Simulation summary

DFT (r2SCAN) gives perovskite calcium stannate a mean static permittivity of 16.5, a mean polar phonon of 62 meV and a mean phonon of 42 meV. In the lab, CaSnO3 (Pnma) shows a static permittivity of 14 (perovskite, ceramic, 293 K, at 1 MHz).